Calculated properties

Formula; Space group; Theory; Modulus of rigidity [GPa]; E-modulus [GPa]; Poisson's ratio ν; Theoretical density [g/cm³]; Modulus of hydrostatic compression [GPa]; Universal elastic anisotropy index; experimental value
monoclinic AgCoF₃; C2/m; r2SCAN+U; 14.3; 40.2; 0.40; 5.56; 58.6; 4.5; -
rhombohedral Ga₃O₃(AsO₄); R3m; r2SCAN; 66.2; 175; 0.32; 5.18; 159; 0.06; -
trigonal TmAgP₂Se₆; P3̄1c; r2SCAN+rVV10; 14.7; 37.4; 0.27; 5.38; 23.7; 1.3; -
rhombohedral K₂LiAlH₆; R3̄m; r2SCAN; 24.4; 56.9; 0.17; 1.62; 28.5; 0.16; density = 1.571 g/cm³
SrRh2Bi2; P21/m; r2SCAN; 13.5; 38.6; 0.43; 9.77; 85.9; 5.2; -
hexagonal CoGe; P6₃/mmc; r2SCAN; 65.2; 174; 0.33; 8.18; 171; 3.1; CoGe (Ni3Sn4 type, C2/m): density = 8.24 g/cm³ (pycnometric)
orthorhombic SrAg₅Al₂; Immm; r2SCAN; 20.6; 56.1; 0.36; 6.87; 64.8; 0.74; -
RbScCr2O8; C2/m; r2SCAN; 14.4; 36.4; 0.26; 2.94; 19.5; 2.2; -